First-principles data

thulium palladium silicide (TmPd5Si) (#123) by r2SCAN => formation energy -0.89 eV per atom
CsAmS2 (R-3m) by r2SCAN+rVV10 => free-carrier plasma energy without interband screening 1.29 eV, lowest principal unscreened plasma frequency 0.28 eV, lowest plasmon frequency 18.70 eV, solar absorptance at zero transmittance 82 %, light transmittance τ_v of a 10 nm layer 73 %, hyperbolic bandwidth 0.13 eV
TiTa2Pt (Ama2) by r2SCAN => number of electrons in occupied 3d states per Ti atom 2.9, normalized first moment of the occupied Ti 3d projected density of states about E_F -1.76 eV, number of electrons in occupied 5d states per Ta atom 4.1, normalized first moment of the occupied Ta 5d projected density of states about E_F -2.38 eV, number of electrons in occupied 5d states per Pt atom 8.7, normalized first moment of the occupied Pt 5d projected density of states about E_F -4.55 eV
Ba3SrO4 (Pm-3m) by r2SCAN => average electron effective mass 0.51 m₀
Ni4BP (#123) by r2SCAN => ρλ along the worst axis 10.9 ×10⁻¹⁶ Ω m²
Hf2FeIr (P4/mmm) by r2SCAN => EFG asymmetry parameter η at the Hf site 0.00, V_zz at the Fe nucleus 2.11 ×10²¹ V/m², EFG asymmetry parameter η at the Fe site 0.00
Ga2GeSe (#122), at 600 K by r2SCAN => a-axis phonon thermal conductivity κ_ph 4.5 W/(m·K), lattice thermal conductivity along the b axis 4.5 W/(m·K), lattice thermal conductivity along [001] 4.5 W/(m·K)
cobalt manganese boride (CoMn7B4) (#38), on the lattice of CoNi7B4 by r2SCAN (remark: doubtful) => D(E) averaged from about 0.4 eV below to about 0.4 eV above E_F 0.697 states/eV per atom, spin polarisation of the electronic states near the Fermi level 11.95 %, max. atomic spin moment m_s 2.666 μB
zinc hafnium nitride (ZnHfN2) (#122), neutral vacancy on the N sublattice, 32-atom cell by PBEsol => M_tot per cell 0.949 μB, max. atomic spin moment m_s 0.053 μB
intermetallic YRh (#221), on the lattice of ScRh by r2SCAN => calculated energy band gap 0.00 eV
intermetallic La2AgGa3Al4 (#115) by r2SCAN => R at λ = 450 nm 57 %, R at λ = 550 nm 59 %, R at λ = 633 nm 60 %, R at λ = 650 nm 60 %
niobium ruthenium silicide (NbRu3Si2) (#123) by r2SCAN => atomic volume 13.4 Å³ per atom
potassium cerium mercury sulfide (K3Ce2HgS6) (#12) by HSE06 => calculated energy band gap 0.53 eV
Sr3Al3Ge2SbO14 (#150), vacancy on the Sb sublattice by r2SCAN with HSE06 band edges (remark: further charges may be stable) => unpaired electron count at charge +3 0.00, unpaired electron count at charge +2 1, unpaired electron count at charge +1 0.00, unpaired electron count at charge 0 1, unpaired electron count at charge -1 0.00, unpaired electron count at charge -4 1
intermetallic CaBi3 (#2) by r2SCAN+rVV10 => V_zz at the Ca nucleus 0.90 ×10²¹ V/m², EFG asymmetry parameter η at the Ca site 0.84, Ca quadrupolar coupling constant C_Q (absolute value) 0.890 MHz, highest NQR transition frequency for Ca 0.176 MHz
intermetallic V4MoSn (#65) by r2SCAN => V_zz at the Mo nucleus -10.1 ×10²¹ V/m², EFG asymmetry parameter η at the Mo site 0.17, Mo quadrupolar coupling constant C_Q (absolute value) 5.38 MHz, highest NQR transition frequency for Mo 1.60 MHz, V_zz at the Sn nucleus 1.39 ×10²¹ V/m², EFG asymmetry parameter η at the Sn site 0.89